Simulation summary

r2SCAN with HSE06 band edges gives Vac$_{\mathrm{Si}}$ in clinoenstatite (magnesium metasilicate) (P2$_{1}$/c) (Wyckoff 4e, x = 0.46, y = 0.16, z = 0.25) (remark: further charges may be stable) a zero phonon line (electron capture at charge 0) of 3.49 eV, a relaxation energy (electron capture at charge 0) of 3.73 eV, a mean phonon energy (electron capture at charge 0) of 63 meV, a lower bound on the Huang Rhys factor (electron capture at charge 0) of 59.0 and a classical barrier to nonradiative capture (electron capture at charge 0) of 0.00 eV.
r2SCAN predicts that Sr$_{2}$MgZn$_{2}$Sn$_{2}$(PO$_{4}$)$_{4}$ (P1) has a field gradient Vzz (Mg) of -2.35 ×10²¹ V/m², a field gradient's asymmetry (Mg) of 0.84, a quadrupole coupling size (Mg) of 11.3 MHz and a highest NQR line (Mg) of 3.07 MHz.
r2SCAN and r2SCAN+rVV10 gives La$_{2}$ZnSe$_{4}$ (Fd-3m) a static dielectric constant of 17.7.
r2SCAN predicts that CsNaPbO$_{3}$ (Cmcm) has a quadrupole coupling size (Na) of 0.919 MHz, a highest NQR line (Na) of 0.463 MHz, a field gradient Vzz (Pb) of -15.8 ×10²¹ V/m² and a field gradient's asymmetry (Pb) of 0.69.
r2SCAN gives Ca$_{3}$Ag$_{2}$F$_{8}$ (P2/m) an electronic permittivity of 2.15, an ionic permittivity of 3.53, a refractive index of 1.47, a birefringence of 0.033, a reflectance below the gap of 0.036 and an electronic polarisability of 15.6 Å³ per formula unit.
r2SCAN+rVV10 predicts that AgBiP$_{2}$Se$_{6}$ (R-3) has a rms displacement at 298 K (Ag, c) of 0.331 Å, a rms displacement at 298 K (Ag, perpendicular to c) of 0.225 Å, a rms displacement at 298 K (Bi, c) of 0.203 Å, a rms displacement at 298 K (Bi, perpendicular to c) of 0.119 Å, a rms displacement at 298 K (P, c) of 0.178 Å and a rms displacement at 298 K (P, perpendicular to c) of 0.116 Å.
r2SCAN+D3(BJ)-ATM gives the (110) surface of Sr2MgBi2 (Cmc21) (18.8 Å film) a surface electron affinity of 2.28 eV.
HSE06 gives LiAgCdSnSe$_{4}$ (I-4) a calculated band gap of 1.51 eV.